First-principles data

We ran r²SCAN+rVV10 on monoclinic BiSnS₂Cl (C2/m) and found that its energy above the convex hull is 58 meV atom⁻¹, its cohesive energy per atom is 3.34 eV/atom, its mass density is 5.34 g cm⁻³ and its formation energy with SOC is -0.584 eV/atom.

We ran r²SCAN+rVV10 on P4/mmm TiAl(110) on F-43m SiC(110) and found that its shortest distance across the interface is 2.06 Å and its interface dipole is -0.82 eV.

We ran r²SCAN+U shifted to the HSE06 gap on trigonal NiTiTeO₆ (P-31c) and found that its long-wavelength refractive index is 2.11, its clamped-ion dielectric permittivity ε(∞) is 4.45, its refractive index n (λ = 589 nm) is 2.17, its long-wavelength Δn is 0.152, its birefringence (λ = 589 nm) is 0.165 and its Abbe value is 24.

We ran r²SCAN+U on monoclinic cesium cerium fluoride Cs₅Ce₂F₁₂ (C2/m) and found that its E_form is -3.6 eV/atom.

We ran r²SCAN with HSE06 band edges on F on O's site in Rb2In2(Te4O10)(TeO3)2 (P-1) (site 2i at 0.27 0.89 0.15) (remark: further charges may be stable) and found that its transition level (-1/+1) above E_v is 3.11 eV and its transition level (-1/+1) below E_c is 1.19 eV.

When triclinic C₁₀H₁₂MoO₂S₄ (P-1) is calculated with r²SCAN+rVV10, the electron effective mass at 4° from [1−1−1] is 2.8 m0 and the conduction-band effective mass 21° off the bc-plane normal is 5.1 m0.

When tetragonal NiIrSbO₆ (P4₂nm) is calculated with r²SCAN+U, the electron occupation of the 3d subshell per nickel atom is 8.2, the barycentre of the filled part of the Ni 3d band referenced to the valence band edge E_v is -2.75 eV, the electron occupation of the 5d subshell per iridium atom is 6.4, the barycentre of the filled part of the Ir 5d band referenced to the valence band edge E_v is -3.92 eV, the electron occupation of the 5s subshell per antimony atom is 0.7 and the barycentre of the filled part of the Sb 5s band referenced to the valence band edge E_v is -8.79 eV.

When the (101) surface of MgFe2Ir4Be (I41/amd) is calculated with r²SCAN, the surface energy per unit area is 2.5 J/m².

We ran r²SCAN+rVV10 on Pm-3m TmIn3(100) on I41md NbP(001) and found that its shortest distance across the interface is 2.89 Å.

We ran r²SCAN on rhombohedral cerium neodymium nitride CeNdN₂ (R-3m) and found that its electron occupation of the 2p subshell per nitrogen atom is 4.0 and its N 2p-band center vs. E_F (occupied states) is -2.75 eV.

We ran r²SCAN+rVV10 on an Au (111)/ScAl₃N₄ (010) [wurtzite (11-20)] junction and found that its shortest distance across the interface is 2.18 Å and its interface dipole is 1.47 eV.

We ran r²SCAN on Cu2HgSnSe3S (Cm) (at 300 K) and found that its frequency ω at which the normalized cumulative κ_L of 100 nm grains reaches 50% is 30 cm⁻¹ and its frequency ω at which the normalized cumulative κ_L of 100 nm grains reaches 90% is 89 cm⁻¹.

When hexagonal Lu-In compound LuIn₂ (P6/mmm) is calculated with MACE-MPA-0 (machine-learned potential), the volume is 25 Å^3/atom.

We ran r²SCAN on orthorhombic Sr-Ag-Zn compound Sr₂Ag₃Zn₅ (Ibam) and found that its ε″ (interband, 3 eV) is 3.8 and its ε″ (interband, 5 eV) is 3.6.

We ran r²SCAN+U on orthorhombic YMnO3 (Pnma) (remark: without scattering by spins) and found that its κ_ph,a (300 K, r2SCAN+U BTE) is 4.97 W/m·K, its κ_lat,b (300 K, BTE, r²SCAN+U) is 6.63 W/m·K, its κ_L along c at 300 K (r2SCAN+U, phonon BTE) is 5.86 W/m·K, its maximum directional κ_L at 300 K from the r2SCAN+U phonon Boltzmann transport equation is 6.63 W/m·K and its average κ_L at 300 K without isotope scattering (r2SCAN+U, phonon BTE) is 5.84 W/m·K.

When the (010) face of orthorhombic CdInSbTe (Pmn2₁) is calculated with r²SCAN+rVV10, the surface energy per unit area is 0.4 J/m².

When MgSeF6 (P21/c) is calculated with r²SCAN, the average QTAIM atomic volume of Mg is 4.6 Å^3, the average QTAIM atomic volume of Se is 9.3 Å^3 and the average QTAIM atomic volume of F is 15.0 Å^3.

When Ca3ScAl8 (R3m) is calculated with r²SCAN, the R at λ = 450 nm is 58 %, the R at λ = 550 nm is 61 %, the R at λ = 633 nm is 54 % and the R at λ = 650 nm is 54 %.

We ran r²SCAN+D4 on monoclinic AuSbS₂ (Pm) and found that its theoretical energy band gap is 0.7 eV.

When tetragonal cesium potassium fluoride Cs₄KF₅ (I4/m) is calculated with r²SCAN, the E_form is -2.9 eV/atom.

We ran r²SCAN on triclinic scandium niobium oxide Sc₁₁Nb₃O₂₄ (P1) and found that its static dielectric constant is 30.

When a Nb₃Ge (110)/zinc-blende BN (110) junction is calculated with r²SCAN+rVV10 (remark: this method failed a lab check: work of separation), the ideal work of separation is 2.55 J/m².

When tetragonal scandium ruthenium aluminum germanide Sc₂RuAl₄Ge₂ (I4/mmm) is calculated with r²SCAN, the electron occupation of the 3d subshell per scandium atom is 1.9, the Sc 3d-band center vs. E_F (occupied states) is -2.13 eV, the electron occupation of the 4d subshell per ruthenium atom is 7.8, the Ru 4d-band center vs. E_F (occupied states) is -2.87 eV, the electron occupation of the 3p subshell per aluminum atom is 2.0 and the Al 3p-band center vs. E_F (occupied states) is -4.09 eV.

When orthorhombic zirconium palladium germanide ZrPdGe (Pnma) is calculated with r²SCAN, the root mean square displacement (RMSD) of Zr along the crystallographic a axis at 298 K is 0.063 Å, the Zr rms displacement from equilibrium along b, ⟨u_b²⟩^(1/2), at 298 K is 0.069 Å, the rms displacement of Zr along c at 298 K is 0.065 Å, the root mean square displacement (RMSD) of Pd along the crystallographic a axis at 298 K is 0.074 Å, the Pd rms displacement from equilibrium along b, ⟨u_b²⟩^(1/2), at 298 K is 0.072 Å and the rms displacement of Pd along c at 298 K is 0.069 Å.